Simulation summary

Ca2La4Sb3O2 (space group I4/mmm); r2SCAN+rVV10; mean Bader basin volume (Ca): 15.8 Å³; mean Bader basin volume (La): 23.3 Å³; mean Bader basin volume (Sb): 49.8 Å³; mean Bader basin volume (O): 14.7 Å³
rhombohedral Au8Ag6Pt (space group R-3); r²SCAN; unscreened plasma energy of free electrons: 5.52 eV; least unscreened plasma energy over polarisations: 5.23 eV; plasmonic quality −ε1/ε2 at 633 nm: 1.0; sunlight absorbed by an opaque piece: 27 %; daylight through a 10 nm film: 40 %; width of hyperbolic range: 0.00 eV
monoclinic C15H14FNO4 (space group Pc); r2SCAN+rVV10; nearest neighbours (C–H): 1.08 Å; nearest neighbours (C–O): 1.21 Å; nearest neighbours (C–N): 1.38 Å; nearest neighbours (C–C): 1.39 Å; nearest neighbours (C–F): 1.39 Å
tetragonal Ag6SiO8Se (space group I41/amd), B at the Si position (B_{Si}); r2SCAN with HSE06 band edges; unpaired electrons (charge 0): 1
GeO2 (space group Pnma), (100) surface, 7.2 Å film; HSE12; surface ionization energy: 7.97 eV
MnZn3 (space group P63/mmc); r²SCAN; wavelength (dip in reflectance): 570 nm; reflectance (dip in reflectance): 46 %
tetragonal CaBa3S4 (space group P4/mmm); r2SCAN+rVV10; volume: 30.5 Å³ per atom
tetragonal Co2Fe8Ba5As10 (space group I4/m); r²SCAN; bulk modulus: 59 GPa
tetragonal MnLa2BaSe5 (space group I4/mcm), at 300 K; r2SCAN+rVV10; lattice thermal conductivity (a): 1.0 W/(m K); lattice thermal conductivity (b): 1.0 W/(m K); lattice thermal conductivity (c): 0.85 W/(m K)
kotulskite (PdTe), +2.25% shear strain between [1-100] and [0001]; vdW-DF2; density of states within about 0.2 eV of the Fermi level: 0.517 states/eV per atom; mean Fermi velocity: 5.674 10⁵ m/s
orthorhombic Sn3K4Se8 (space group Ccce); r2SCAN+rVV10; net moment: 0.00 μB per atom
trigonal WFe2Ba3O9 (space group P-3m1), at 600 K; r2SCAN+U; lattice thermal conductivity: 2.6 W/(m K); isotopically pure lattice thermal conductivity: 2.6 W/(m K); lattice thermal conductivity in 100 nm grains: 2.2 W/(m K); lattice thermal diffusivity: 0.87 mm²/s; isochoric heat capacity: 2.96 MJ/(m³ K); heat capacity weighted anharmonic linewidth percent of frequency: 5.0